Simulation summary

Within r2SCAN+rVV10, CsAsSe2 [P21/c] is found to have a unit cell volume of 579.0 Å³, a number of atoms in the cell of 16 and a volume per atom of 36.19 Å³.
Within LDA, TiGe3C4 [P3m1] is found to have a unit cell volume of 95.47 Å³, a number of formula units Z of 1 and a volume per atom of 11.93 Å³.
SrCaCdO2Cl2 [Cm] was studied in r2SCAN, where its unit cell volume equals 291.3 Å³ and its number of atoms in the cell equals 14.
Sb2TeSeS [C2/m] was studied in rev-vdW-DF2, where its unit cell volume equals 559.9 Å³, its number of atoms in the cell equals 20 and its volume per atom equals 28.00 Å³.
Within r2SCAN, hexagonal perovskite CsMgCl3 is found to have a unit cell volume (10 atoms) of 283.5 Å³.
Within PBEsol, murashkoite (FeP) is found to have a unit cell volume (8 atoms) of 87.47 Å³ and a volume per atom of 10.93 Å³.
Within r2SCAN, NaNi17CuIn36Sn5 [P1] is found to have a unit cell volume of 1170 Å³ and a number of atoms in the cell of 60.
LiLaAl4Si4 [P-3m1] was studied in r2SCAN, where its unit cell volume (Z = 1) equals 204.7 Å³ and its volume per atom equals 20.47 Å³.
Within PET-OMat-S+D3(BJ) (machine-learned potential), Li2HfN2 [P-3m1] is found to have a unit cell volume (Z = 1) of 48.24 Å³.
Ge2SeS [P2_1/m] was studied in r2SCAN+rVV10, where its unit cell volume equals 178.6 Å³ and its number of formula units Z equals 2.
Within PBE, LiMgPt4 [P-6] is found to have a unit cell volume of 91.36 Å³ and a number of formula units Z of 1.
Within r2SCAN+rVV10, Ag2ZnPbS4 [I-4] is found to have a unit cell volume of 373.4 Å³, a number of atoms in the cell of 16 and a volume per atom of 23.33 Å³.
Hf2Ti3O10 [R-3m] was studied in PBE, where its unit cell volume (hexagonal axes) equals 451.1 Å³ and its number of formula units Z equals 3.
Within r2SCAN, Ca2Ir2GaSi [P4mm] is found to have a unit cell volume (Z = 1) of 122.1 Å³.
Cu4Cd2SiGeS8 [Pm] was studied in PET-OMat-S (machine-learned potential), where its unit cell volume equals 318.6 Å³, its number of formula units Z equals 1 and its volume per atom equals 19.91 Å³.
Within MACE-MPA-0 (machine-learned potential), SrCaSc4O8 [F-43m] is found to have a unit cell volume (56 atoms) of 788.8 Å³.
LaAg4 [Cmcm] was studied in r2SCAN, where its unit cell volume (20 atoms) equals 455.6 Å³.
Within PBEsol, Ge3S2BrCl [Cm] is found to have a unit cell volume of 335.5 Å³ and a number of formula units Z of 2.
Hf3Ir5B2 [P4/mbm] was studied in r2SCAN+rVV10, where its unit cell volume equals 285.6 Å³, its number of atoms in the cell equals 20 and its volume per atom equals 14.28 Å³.
TaMo [Cmme] was studied in PBEsol, where its unit cell volume (Z = 4) equals 131.2 Å³.
PbGe3S4 [Pmmm] was studied in PBEsol, where its unit cell volume equals 166.6 Å³ and its number of atoms in the cell equals 8.
Within r2SCAN, ThMgGe [I4/mmm] is found to have a unit cell volume (12 atoms) of 287.4 Å³.
Within PBEsol, TiIr3 [R-3m] is found to have a unit cell volume (hexagonal axes, Z = 3) of 169.1 Å³.
CsTlPb2Sb2 [P-3m1] was studied in r2SCAN+rVV10, where its unit cell volume (Z = 1) equals 216.2 Å³.
Within r2SCAN, Y4GeN3 [P6_3/mmc] is found to have a unit cell volume of 270.2 Å³ and a number of atoms in the cell of 16.
AuCoO2 [R-3m] was studied in PBEsol, where its unit cell volume (hexagonal axes, 12 atoms) equals 129.3 Å³ and its volume per atom equals 10.78 Å³.
Within PBE, hcp Li [P6_3/mmc] is found to have a unit cell volume of 40.15 Å³, a number of atoms in the cell of 2 and a volume per atom of 20.08 Å³.
Within r2SCAN, Ti2WRuN4 [P-6m2] is found to have a unit cell volume (Z = 1) of 79.54 Å³.
ScSbSe [P4/nmm] was studied in MACE-MPA-0 (machine-learned potential), where its unit cell volume (Z = 2) equals 145.1 Å³.
Within GFN1-xTB (tight binding), GeSi2 [P3m1] is found to have a unit cell volume (Z = 4) of 272.3 Å³ and a volume per atom of 22.69 Å³.
SrGaP [P3m1] was studied in PBEsol, where its unit cell volume (3 atoms) equals 71.17 Å³.
hexagonal K3Sb was studied in SevenNet-l3i5 (machine-learned potential), where its unit cell volume equals 352.3 Å³ and its number of formula units Z equals 2.